TaNiCu₂ (No. 123)
functional: HSE06
bulk modulus: 181 GPa

Ni₃Cu (No. 139)
functional: r2SCAN
bulk modulus: 205 GPa

Ni3(PO4)2 (Cmce)
functional: r2SCAN+U
bulk modulus: 169 GPa

CaY₂Te₄ (No. 10)
functional: r2SCAN
bulk modulus: 35 GPa

Rb₂ZrV₂O₈ (No. 147)
functional: r2SCAN+U
bulk modulus: 31 GPa

W₂Co₅Ir (No. 38)
functional: r2SCAN
bulk modulus: 255 GPa

C5H11Cl2N3 (P21)
functional: r2SCAN+rVV10
bulk modulus: 17 GPa

AlInN₂ (No. 156)
functional: LDA
bulk modulus: 167 GPa